DFT results

r²SCAN predicts that Ni3Pd5 (P4/mmm) has a magnetisation of 0.48 T. r2SCAN+rVV10, against HSE06's band edges predicts that an interstitial H atom (H_i) in I9In4K3Na2 (Immm) has a defect's deepest level, from the nearer band edge of 0.87 eV, a defect's donor level, below the conduction-band bottom of 0.87 eV and a formation energy of interstitial H⁺ at the valence-band top of 0.86 eV. r²SCAN predicts that GeRuV (P-3m1) has a colour CIELAB (L*) of 78, a colour CIELAB (a*) of 2, a colour CIELAB (b*) of -2 and a colour CIELAB (C*) of 2. PBEsol gives Ca3Pt4Zn (I4/mmm) (remark: without LO-TO splitting) a highest zone-center phonon of 272 cm⁻¹.